First-principles data

With r²SCAN, we obtain for AgIr2La5 (#140) an Ag-site Vzz of -5.82 ×10²¹ V/m² and an EFG asymmetry (Ag) of 0.00.

With r2SCAN+U, we obtain for InFeTeO6 (#102) an average atomic basin volume of iron from Bader analysis of 7.8 Å^3, an average atomic basin volume of indium from Bader analysis of 11.2 Å^3, an average atomic basin volume of tellurium from Bader analysis of 8.6 Å^3 and an average atomic basin volume of oxygen from Bader analysis of 12.8 Å^3.

Calculations on Cr2GaCsO8 (#12) with r²SCAN yield an energy above the convex hull of 0.0 meV per atom, a cohesive energy (E_coh) of 4.75 eV per atom and a calculated density of 3.63 g/cm^3.

Calculations on TlCdSb (#62) with HSE yield a calculated band gap of 0.00 eV.

With r²SCAN, we obtain for In4Cu (#123) a N_3d(EF) of Cu in states/(eV·Cu atom) of 0.077, a N_5s(EF) of In in states/(eV·In atom) of 0.068 and a N_5p(EF) of In in states/(eV·In atom) of 0.37.

Calculations on Li4Nd3Ge4 (Immm) with r²SCAN (remark: metallic, and in good metals electrons carry most of the heat) yield a ratio of bulk modulus to shear modulus of 1.27, a longitudinal sound velocity of 4.74 km/s, a shear sound velocity of 2.93 km/s, a vm of 3.24 km/s, a Debye characteristic temperature of 353 K and a minimum lattice thermal conductivity κ_min of 0.79 W/(m K).

With r2SCAN+rVV10, we obtain for NpAg2Rb2S4 (#12) a CBM effective mass of 8.10 mₑ.

Calculations on Ga3Mn2 (#164) with DFT-LDA yield a magnetization M of 0.55 Bohr magnetons per atom.

Calculations on BaHfP2O8 (#147) (temp. 300 K) with r²SCAN yield a phonon frequency below which 50% of the heat is carried of 67 cm-1 and a phonon frequency below which 90% of the heat is carried of 301 cm-1.

Calculations on VIn2ScO6 (#146) (temp. 300 K) with r2SCAN+U yield a median free path ℓ of the phonons that carry heat of 43 nm, a κ-weighted median phonon speed of 3.3 km/s and a median phonon lifetime (heat-carrying modes) of 11 ps.

With phonons alone in r2SCAN, at 300 K, we obtain for PbHfLuC (#186) a mean free path of conduction electrons at 300 K with the r2SCAN meta-GGA of 14.6 nm.

With PET-MAD-S 1.6 (machine-learned potential), we obtain for Ba3SrSn2Te6 (P1) (remark: doubtful: the cells may differ in a second way, such as a distortion that only some of them made, so their differences needn't come from the stated change) a ΔH_mix relative to Ba2SnTe3 (C2/c) and Sr2SnTe3 (C2/c) of 3.844 meV per atom.